First-principles data

intermetallic VNi4Cu3 [No. 139] was studied in r2SCAN, where its energy above the ground-state hull equals 75 meV atom⁻¹, its cohesive energy equals 4.41 eV per atom, its total density of states (TDOS) at EF equals 0.80 per eV per atom, its unenhanced Sommerfeld coefficient γ equals 15.12 mJ/(mol K²) and its ρ_calc equals 8.95 g/cc.
Within r2SCAN, zirconium indium selenide (Zr5In3Se) [No. 193] is found to have an energy above the ground-state hull of 0.0 meV atom⁻¹, a cohesive energy of 4.91 eV per atom, a total density of states (TDOS) at EF of 0.61 per eV per atom, an unenhanced Sommerfeld coefficient γ of 12.96 mJ/(mol K²) and a ρ_calc of 7.38 g/cc.
Within r2SCAN, intermetallic ZrTiSn [No. 129] is found to have an energy above the ground-state hull of 0.0 meV atom⁻¹, a cohesive energy of 5.08 eV per atom, a total density of states (TDOS) at EF of 0.54 per eV per atom, an unenhanced Sommerfeld coefficient γ of 3.78 mJ/(mol K²), a ρ_calc of 6.76 g/cc and a formation energy per atom including spin-orbit coupling of -0.533 eV per atom.
intermetallic Nb14RhZn [No. 65] was studied in r2SCAN, where its energy above the ground-state hull equals 39 meV atom⁻¹, its cohesive energy equals 6.13 eV per atom, its total density of states (TDOS) at EF equals 0.85 per eV per atom, its unenhanced Sommerfeld coefficient γ equals 32.0 mJ/(mol K²) and its ρ_calc equals 8.72 g/cc.
Within r2SCAN, BaAuGe2 [Cmcm] is found to have an energy above the ground-state hull of 9 meV atom⁻¹, a cohesive energy of 3.89 eV per atom, a total density of states (TDOS) at EF of 0.26 per eV per atom, an unenhanced Sommerfeld coefficient γ of 2.40 mJ/(mol K²), a ρ_calc of 7.56 g/cc and a formation energy per atom including spin-orbit coupling of -0.592 eV per atom.
Within r2SCAN, intermetallic Hf8Fe2Pt [No. 12] is found to have an energy above the ground-state hull of 144 meV atom⁻¹, a cohesive energy of 6.15 eV per atom, a total density of states (TDOS) at EF of 0.74 per eV per atom, an unenhanced Sommerfeld coefficient γ of 19.2 mJ/(mol K²), a ρ_calc of 13.49 g/cc and a formation energy per atom including spin-orbit coupling of -0.160 eV per atom.
cesium lanthanum chloride (CsLa2Cl8) [No. 65] was studied in r2SCAN+rVV10, where its energy above the ground-state hull equals 38 meV atom⁻¹, its cohesive energy equals 4.31 eV per atom, its total density of states (TDOS) at EF equals 0.04 per eV per atom, its unenhanced Sommerfeld coefficient γ equals 1.2 mJ/(mol K²) and its ρ_calc equals 3.51 g/cc.
Within r2SCAN, Ge2La5Sb [No. 140] is found to have an energy above the ground-state hull of 25 meV atom⁻¹, a cohesive energy of 4.70 eV per atom, a total density of states (TDOS) at EF of 0.77 per eV per atom, an unenhanced Sommerfeld coefficient γ of 14.56 mJ/(mol K²), a ρ_calc of 6.39 g/cc and a formation energy per atom including spin-orbit coupling of -0.956 eV per atom.